RhSF in P3m1, Rh self-interstitial (Rh$_{i}$) | r²SCAN+rVV10 with HSE06 band edges | ε(2+/3+) − E$_{v}$: 0.30 eV | E$_{c}$ − ε(2+/3+): 1.75 eV | ε(+/2+) − E$_{v}$: 0.88 eV | E$_{c}$ − ε(+/2+): 1.17 eV | ε(0/+) − E$_{v}$: 1.29 eV | E$_{c}$ − ε(0/+): 0.76 eV
Cd$_{4}$SeS$_{3}$ in R3m, H at an interstitial site (H$_{i}$) | r²SCAN+rVV10 with HSE06 band edges (remark: further charges may be stable) | ε(-/+) − E$_{v}$: 1.60 eV | E$_{c}$ − ε(-/+): 0.11 eV
chalcopyrite GaAlAs$_{2}$ in I$\bar{4}$2d, As-on-Ga antisite (As$_{Ga}$) | HSE06 (remark: further charges may be stable) | ε(+/2+) − E$_{v}$: 0.55 eV | E$_{c}$ − ε(+/2+): 1.53 eV | ε(0/+) − E$_{v}$: 0.98 eV | E$_{c}$ − ε(0/+): 1.09 eV
hexagonal La$_{2}$O$_{3}$, Zr–Si defect pair (Zr$_{La}$–Si$_{La}$) | HSE06 (remark: the host may rearrange around Si_La–Zr_La(0)) | ε(0/2+) − E$_{v}$: 4.45 eV | E$_{c}$ − ε(0/2+): 0.86 eV
diamond cubic Si, Co–Zn defect pair (Co$_{i}$–Zn$_{Si}$) | HSE06 | ε(0/+) − E$_{v}$: 0.07 eV | E$_{c}$ − ε(0/+): 1.07 eV | ε(-/0) − E$_{v}$: 0.37 eV | E$_{c}$ − ε(-/0): 0.77 eV
monoclinic Li$_{3}$BN$_{2}$, Li vacancy (V$_{Li}$), Wyckoff 4e, x = 0.25, y = 0.51, z = 0.12 | r²SCAN with HSE06 band edges (remark: further charges may be stable) | ε(-/0) − E$_{v}$: 0.91 eV | E$_{c}$ − ε(-/0): 3.80 eV
BaTiO$_{3}$ in C222$_{1}$, Nb incorporated on the Ti sublattice (Nb$_{Ti}$), on the 4a site, fractional coordinates 0.03, 0, 0 | DD-RSH-CAM (remark: further charges may be stable) | ε(0/+) − E$_{v}$: 4.17 eV
monoclinic ZrO$_{2}$, Zn incorporated on the Zr sublattice (Zn$_{Zr}$) | HSE06 | ε(2-/0) − E$_{v}$: 1.38 eV | E$_{c}$ − ε(2-/0): 3.87 eV
beta-Ga2O3 in C2/m, Fe on Ga's site next to S on O's site | HSE06 (remark: Fe_Ga–S_O(+5) may not be converged; Fe_Ga–S_O(+4) may not be converged; the host may rearrange around Fe_Ga–S_O(+5)) | ε(4+/5+) − E$_{v}$: 0.83 eV | E$_{c}$ − ε(4+/5+): 3.35 eV
2H-WSe$_{2}$, Mo–Cl defect pair (Mo$_{W}$–Cl$_{Se}$) | r²SCAN | ε(0/+) − E$_{v}$: 0.83 eV
hexagonal perovskite Ba$_{5}$Ta$_{4}$O$_{15}$, Ta vacancy (V$_{Ta}$), crystallographic site 2d, x/a = 1/3, y/b = 2/3, z/c = 0.9 | HSE06 | ε(0/+) − E$_{v}$: 0.84 eV | E$_{c}$ − ε(0/+): 3.69 eV | ε(5-/2-) − E$_{v}$: 1.51 eV | E$_{c}$ − ε(5-/2-): 3.02 eV
alpha-quartz SiO$_{2}$, Ga–C defect pair (Ga$_{Si}$–C$_{Si}$) | HSE06 (remark: the host may rearrange around C_Si–Ga_Si(+1)) | ε(0/+) − E$_{v}$: 0.45 eV | E$_{c}$ − ε(0/+): 7.33 eV
cubic Cu$_{3}$N, Si incorporated on the N sublattice (Si$_{N}$) | r²SCAN with HSE06 band edges | ε(0/+) − E$_{v}$: 0.85 eV | E$_{c}$ − ε(0/+): 0.02 eV
SrMgSi in Pnma, Li incorporated on the Sr sublattice (Li$_{Sr}$) | DD-RSH-CAM | ε(-/0) − E$_{v}$: 0.00 eV | E$_{c}$ − ε(-/0): 0.27 eV
inverse spinel Mg$_{2}$SnO$_{4}$ in Imma, Li incorporated on the Mg sublattice (Li$_{Mg}$), Wyckoff 4e, x = 0, y = 0.25, z = 0.64 | r²SCAN with HSE06 band edges (remark: further charges may be stable) | ε(-/0) − E$_{v}$: 1.64 eV | E$_{c}$ − ε(-/0): 2.84 eV
laurionite-type Pb(OH)I, Pb vacancy (V$_{Pb}$) | r²SCAN with HSE06 band edges | ε(0/2+) − E$_{v}$: 0.45 eV | E$_{c}$ − ε(0/2+): 3.24 eV | ε(2-/-) − E$_{v}$: 0.83 eV | E$_{c}$ − ε(2-/-): 2.86 eV
a-Si$_{4}$N$_{2}$O$_{5}$, Hf incorporated on the Si site (Hf$_{Si}$), arithmetic mean over sites | HSE06 (remark: this method failed its lab check in oxides; a learned potential made the glass; HSE06 spreads holes too much in silica) | ε(-/0) − E$_{v}$: 4.73 eV | E$_{c}$ − ε(-/0): 0.73 eV
Sb$_{2}$S$_{3}$ in C2/m, Sb-on-S antisite (Sb$_{S}$), Wyckoff position 4i (0.43, 0, 0.15) | r²SCAN+rVV10 with HSE06 band edges | ε(-/+) − E$_{v}$: 1.26 eV | E$_{c}$ − ε(-/+): 0.50 eV
chalcopyrite AgAlSe$_{2}$, Se-on-Al antisite (Se$_{Al}$) | r²SCAN with HSE06 band edges | ε(0/+) − E$_{v}$: 0.76 eV | E$_{c}$ − ε(0/+): 1.55 eV | ε(-/0) − E$_{v}$: 1.22 eV | E$_{c}$ − ε(-/0): 1.09 eV | ε(2-/-) − E$_{v}$: 2.18 eV | E$_{c}$ − ε(2-/-): 0.13 eV
Ba2Y(CO3)2F3 in Pbcn, N on O's site, site 8d at 0.2 0.12 0.86 | r²SCAN with HSE06 band edges | ε(0/+) − E$_{v}$: 1.14 eV | E$_{c}$ − ε(0/+): 6.22 eV | ε(-/0) − E$_{v}$: 3.10 eV | E$_{c}$ − ε(-/0): 4.26 eV
AgCd$_{2}$AlS$_{4}$ in I$\bar{4}$2m, Al vacancy (V$_{Al}$) | r²SCAN with HSE06 band edges (remark: further charges may be stable) | ε(2+/3+) − E$_{v}$: 0.29 eV | E$_{c}$ − ε(2+/3+): 2.18 eV | ε(+/2+) − E$_{v}$: 0.51 eV | E$_{c}$ − ε(+/2+): 1.96 eV | ε(0/+) − E$_{v}$: 0.81 eV | E$_{c}$ − ε(0/+): 1.66 eV
LiNbO3-type ZnTiO3 in R3c, Al on Zn's site | HSE06 (remark: further charges may be stable) | ε(0/+) − E$_{v}$: 3.65 eV | E$_{c}$ − ε(0/+): 0.92 eV
Dy$_{2}$OS$_{2}$ in Pnma, O vacancy (V$_{O}$) | r²SCAN with HSE06 band edges (remark: further charges may be stable; 4f levels left out) | ε(+/2+) − E$_{v}$: 2.00 eV | E$_{c}$ − ε(+/2+): 1.13 eV | ε(0/+) − E$_{v}$: 2.73 eV | E$_{c}$ − ε(0/+): 0.40 eV
MgCdSi$_{2}$P$_{4}$ in I$\bar{4}$, Co incorporated on the Mg sublattice (Co$_{Mg}$) | HSE06 | ε(-/0) − E$_{v}$: 1.79 eV | E$_{c}$ − ε(-/0): 0.32 eV
4H-SiC, N–C defect pair (N$_{i}$–C$_{Si}$) | HSE06 (remark: C_Si–N_i(+1) can rearrange into a lower defect; the host may rearrange around C_Si–N_i(+1); C_Si–N_i(0) can rearrange into a lower defect; C_Si–N_i can rearrange into a lower defect) | ε(0/+) − E$_{v}$: 1.50 eV | E$_{c}$ − ε(0/+): 1.64 eV
Lu$_{3}$B$_{5}$O$_{12}$ in Pmna, Zr incorporated on the Lu sublattice (Zr$_{Lu}$), Wyckoff 4e, x = 0.13, y = 0, z = 0 | r²SCAN with HSE06 band edges | ε(0/+) − E$_{v}$: 4.90 eV | E$_{c}$ − ε(0/+): 2.27 eV | ε(-/0) − E$_{v}$: 7.07 eV | E$_{c}$ − ε(-/0): 0.10 eV
strontium vanadate fluorapatite (Sr$_{5}$V$_{3}$O$_{12}$F), F vacancy (Vac$_{F}$) | HSE06 | ε(0/+) − E$_{v}$: 4.82 eV | E$_{c}$ − ε(0/+): 0.85 eV
Li$_{2}$HfO$_{3}$ in C2/c, F incorporated on the O sublattice (F$_{O}$), crystallographic site 8f, atomic coordinates (0.23, 0.42, 0.51) | r²SCAN with HSE06 band edges (remark: further charges may be stable) | ε(0/+) − E$_{v}$: 5.34 eV | E$_{c}$ − ε(0/+): 0.68 eV
Ca$_{3}$In$_{2}$Si$_{3}$O$_{12}$ garnet, Ca-on-In antisite (Ca$_{In}$) | r²SCAN with HSE06 band edges | ε(-/0) − E$_{v}$: 1.47 eV | E$_{c}$ − ε(-/0): 4.19 eV
Al$_{4}$SbAs$_{3}$ in P$\bar{4}$3m, O incorporated on the Sb sublattice (O$_{Sb}$) | HSE06 (remark: further charges may be stable) | ε(-/+) − E$_{v}$: 1.26 eV | E$_{c}$ − ε(-/+): 0.10 eV
Sc$_{2}$CF$_{2}$ in P$\bar{3}$m1, F self-interstitial (F$_{i}$) | r²SCAN+rVV10 with HSE06 band edges (remark: further charges may be stable) | ε(-/3+) − E$_{v}$: 0.53 eV | E$_{c}$ − ε(-/3+): 1.32 eV
a-Al$_{2}$HfO$_{5}$, Si incorporated on the O site (Si$_{O}$), arithmetic mean over sites | HSE06 (remark: this method failed its lab check; a learned potential made the glass) | ε(+/2+) − E$_{v}$: 4.21 eV | E$_{c}$ − ε(+/2+): 1.52 eV | ε(0/+) − E$_{v}$: 3.71 eV | E$_{c}$ − ε(0/+): 2.02 eV | ε(-/0) − E$_{v}$: 4.58 eV | E$_{c}$ − ε(-/0): 1.15 eV